We ran PET-OMat-S (machine-learned potential) on Au (I4/mmm) and found that its volume of the unit cell (2 atoms) is 36.03 Å³ and its volume per atom is 18.01 Å³.
We ran rev-vdW-DF2 on BaZrO2 (R3m, #160) and found that its cell volume V (hexagonal axes, 12 atoms) is 249.2 Å³.
When RbSnAs (P6_3mc, #186) is calculated with GGA-PBE, the unit-cell volume (6 atoms) is 208.9 Å³ and the volume per atom is 34.82 Å³.
We ran GGA-PBEsol on Al3BiO6 (R3) and found that its cell volume V (hexagonal axes, 30 atoms) is 300.1 Å³.
When wurtzite MgTe (P63mc) is calculated with PBE+D3, the unit cell volume is 135.1 Å³, the number of formula units Z is 2 and the volume per atom is 33.77 Å³.
We ran GFN1-xTB (tight binding) on W4GaSe8 (F-43m, #216) and found that its volume of the conventional unit cell is 1036 Å³, its number of formula units Z is 4 and its volume per atom is 19.92 Å³.
When WZr2TaSi4 (Pmmm) is calculated with PET-OMAD-S (machine-learned potential), the volume of the unit cell is 128.7 Å³, the number of formula units Z is 1 and the volume per atom is 16.08 Å³.
When Ca4TaNbN6 (C2) is calculated with optB88-vdW, the conventional cell volume is 312.6 Å³ and the number of formula units Z is 2.
We ran HSE on KLi2SbSe4 (I-42m, #121) and found that its cell volume (16 atoms) is 443.9 Å³.
When bronze-phase TiO2 is calculated with r²SCAN, the volume of the conventional unit cell (Z = 8) is 286.8 Å³.
When roquesite (CuInS2) is calculated with optPBE-vdW, the unit-cell volume (16 atoms) is 355.2 Å³.
We ran GGA-PBEsol on WMo3 (Immm) and found that its conventional cell volume (8 atoms) is 123.4 Å³ and its volume per atom is 15.42 Å³.